Simulation summary

Within PET-OMAD-S (machine-learned potential), TiNiCu2 in P21/m is found to have a conventional cell volume of 97.59 Å³ and a number of formula units Z of 2.
Sc6Sn2N in Fm-3m was studied in r2SCAN, where its conventional cell volume (Z = 4) equals 725.6 Å³.
Within r2SCAN, CuTi4S8 in F-43m is found to have a conventional cell volume of 975.5 Å³, a number of atoms in the cell of 52 and a volume per atom of 18.76 Å³.
Sn4SiGe3 in R3m was studied in HSE06, where its conventional cell volume (hexagonal axes, 24 atoms) equals 682.3 Å³.
Th3N4 in R-3m was studied in r2SCAN, where its conventional cell volume (hexagonal axes, 21 atoms) equals 357.0 Å³ and its volume per atom equals 17.00 Å³.
V10CuAu in C2/m was studied in HSE06, where its conventional cell volume equals 318.9 Å³, its number of formula units Z equals 2 and its volume per atom equals 13.29 Å³.
Within r2SCAN+rVV10, In2GeTe4 in I-4 is found to have a conventional cell volume (Z = 2) of 506.0 Å³.
Within r2SCAN, LiAlSi2O6 in Ibam is found to have a conventional cell volume of 508.8 Å³, a number of atoms in the cell of 40 and a volume per atom of 12.72 Å³.
CuP2 in P21/c was studied in r2SCAN, where its conventional cell volume equals 191.6 Å³ and its number of atoms in the cell equals 12.
Within r2SCAN, PdRu5Ge3 in Amm2 is found to have a conventional cell volume (18 atoms) of 260.8 Å³.
Within PBEsol, NbVB8 in C2/m is found to have a conventional cell volume (20 atoms) of 167.4 Å³.
AgCdInS3 in P21 was studied in r2SCAN, where its conventional cell volume equals 597.6 Å³ and its number of atoms in the cell equals 24.
PbHg2ZnS4 in Pmm2 was studied in r2SCAN, where its conventional cell volume (8 atoms) equals 207.6 Å³ and its volume per atom equals 25.95 Å³.
TiWO5 in I4mm was studied in PBEsol, where its conventional cell volume (Z = 2) equals 243.8 Å³.
Within r2SCAN, Hf3Ti3C4 in P3m1 is found to have a conventional cell volume (10 atoms) of 137.6 Å³.
InAl4N5 in Imm2 was studied in r2SCAN, where its conventional cell volume equals 226.1 Å³ and its number of formula units Z equals 2.